Simulation summary

| Crystal | Symmetry | System | Theory | Remark | Result |
|---|---|---|---|---|---|
| RbHgPuTe₃ | P2₁/m | - | r2SCAN+rVV10 | - | Pu local moment 4.96 μ_B |
| C16H28Cl2Pt | P-1 | - | r2SCAN+rVV10 | - | calculated minimum direct band gap 2.91 eV; calculated band gap in the presence of spin-orbit coupling 2.74 eV |
| copper chromium diselenide (CuCrSe₂) | R3m | - | r2SCAN meta-GGA | - | Cu root mean square displacement (1D RMSD) at 298 K 0.126 Å; Cr root mean square displacement (1D RMSD) at 298 K 0.082 Å; Se root mean square displacement (1D RMSD) at 298 K 0.085 Å |
| Na₂SnTeO₆ | P2₁/c | - | r2SCAN meta-GGA | - | average partial charge on sodium by Bader partitioning 0.88 e; average partial charge on tin by Bader partitioning 2.65 e; average partial charge on tellurium by Bader partitioning 3.50 e; average partial charge on oxygen by Bader partitioning -1.32 e |
| Sr₂Pt₄InBi₃ | P4̄m2 | - | r2SCAN+rVV10 | - | average partial charge on strontium by Bader partitioning 1.45 e; average partial charge on platinum by Bader partitioning -1.10 e; average partial charge on indium by Bader partitioning 0.51 e; average partial charge on bismuth by Bader partitioning 0.32 e |
| Pd₄Cu₃Al₂ | P3̄m1 | - | r2SCAN meta-GGA | - | bulk modulus 172 GPa |
| K₂Mn₃(HPO₃)₄ | R3̄m | - | r2SCAN+U | - | bulk modulus 72 GPa |
| V₂MnPd₉ | P4/mmm | - | r2SCAN meta-GGA | - | minimum vanadium–palladium bond distance d_min 2.68 Å; minimum manganese–palladium bond distance d_min 2.73 Å; shortest Pd–Pd distance 2.73 Å |
| CaPtF6 | R-3 | - | r2SCAN meta-GGA | - | enthalpy of formation -2.59 eV atom⁻¹ |
| La3ScO6 | R-3 | interstitial S | the study of a defect (r2SCAN, against HSE06's band edges) | - | E_form (mid-gap Fermi level, growth conditions favoring the defect) 2.90 eV; formation energy of the interstitial with the Fermi level at midgap, referenced to the pure element 1.68 eV |
| Zn0.375Cd0.625Te | P63mc | random alloy | r2SCAN+rVV10 | - | mean atomic volume 32.0 Å^3/atom |
| Mg₂CdS₃ | Fdd2 | Mg-site vacancy (V_Mg), Wyckoff site 8a, (x, y, z) = (0, 0, 0), atomic chemical potentials minimizing the defect formation energy | r2SCAN with HSE06 band edges | further charges may be stable | ΔE_f(q = +4) with the Fermi energy at the VBM 0.18 eV; ΔE_f(q = +3) with the Fermi energy at the VBM 0.41 eV; ΔE_f(q = +2) with the Fermi energy at the VBM 0.59 eV; ΔE_f(q = +1) with the Fermi energy at the VBM 2.01 eV; ΔE_f(q = 0) with the Fermi energy at the VBM 2.86 eV; ΔE_f(q = -1) with the Fermi energy at the VBM 3.98 eV |